Computed values

formula; symmetry; functional; result
Ag₂HgSnTe₄; I4̄2m; HSE06+D3; "conventional cell volume 514.1 Å³; number of formula units Z 2"
CuSnAl4O8; C2/m; SevenNet-l3i5 (machine-learned potential); "unit-cell volume 295.8 Å³; number of atoms in the cell 28"
In₅AlP₄Sb₂; Cm; PET-OMAD-S (machine-learned potential); "unit cell volume (Z = 2) 655.7 Å³; volume per atom 27.32 Å³"
Zr₂AgCu; P4mm; PBEsol; "volume of the unit cell 72.53 Å³; number of formula units Z 1"
spinel FeRh₂S₄; -; r2SCAN; volume of the unit cell (Z = 8) 967.7 Å³
BaSiS₃; Pnma; r2SCAN; "volume of the unit cell 493.8 Å³; number of atoms in the cell 20"
PuZnPN; R3̄m; r2SCAN; "unit cell volume (hexagonal axes) 396.5 Å³; number of atoms in the cell 24"
Zr₃NbC₄; R3̄m; PBE; "unit cell volume (hexagonal axes) 301.6 Å³; number of atoms in the cell 24; volume per atom 12.57 Å³"
Nb₅W₃; R32; revTPSS; "unit cell volume (hexagonal axes) 416.4 Å³; number of formula units Z 3; volume per atom 17.35 Å³"
Er₂NiAs₂; P6₃/mmc; r2SCAN; cell volume (Z = 2) 199.3 Å³
MoGa₃₂Sn₇Sb₁₆Te₈; P4̄2m; r2SCAN+rVV10; unit cell volume (Z = 1) 1849 Å³
CuNiCr₄S₈; F4̄3m; r2SCAN; cell volume (Z = 4) 949.2 Å³